Computed values

CoIrSb$_2$O$_8$ [P-1, no. 2]; r2SCAN meta-GGA; volume of the conventional unit cell (12 atoms) 134.0 Å³; volume per atom 11.16 Å³